At the HSE06 level, an Al-on-Sn substitution (Al_Sn) in columbite-type tin dioxide (remark: further charges may be stable) shows a (0/-) defect level above the top of the valence band of 1.20 eV and a (0/-) defect level below the bottom of the conduction band of 1.93 eV.
According to r²SCAN, La₂RhAu₃Zn₄ [#115] has a σ_abs/V for a small spherical nanoparticle in water at λ = 400–700 nm of 22 μm²/μm³ and a σ_abs/V for a small spherical nanoparticle in water at λ = 700–1350 nm of 5.0 μm²/μm³.
According to r2SCAN+rVV10, CaSn₂P₂ [#166] has a heat of formation of -0.6 eV/atom.
According to r2SCAN+rVV10, VP(10-10) [P6₃/mmc]/PdGa(100) [P2₁3] has a work of separation W_sep of 1.85 J m⁻², a minimum interfacial distance of 2.29 Å and a work function of VP minus that of PdGa of 0.330 eV.